Computed values

- CaAlPO (space group Pmc21): DFT (r2SCAN) total (electronic + ionic) dielectric constant 9
- Ti2IrAuAl2 (space group P-6m2): DFT (r2SCAN) (remark: metallic, and in good metals electrons carry most of the heat) ratio of bulk to shear moduli (K/G) 2.77, longitudinal elastic wave velocity (vl) 4.98 km/s, S-wave velocity VS 2.46 km/s, Debye velocity 2.76 km/s, Debye temperature θD 329 K, amorphous limit of the lattice thermal conductivity 0.88 W/(m·K)
- ZnNpBr6 (space group P-31m): r2SCAN+rVV10 separation of the two highest valence bands in the VBM spin channel 0.04 eV
- Ba2V4Te3O18 (space group C2/c): DFT (LDA) formation energy -2.4 eV atom⁻¹